TASK gives Sc₃GaO₆ (R3̄, rhombohedral) an excess of the minimum direct energy gap over Eg (DFT, TASK functional) of 0.08 eV.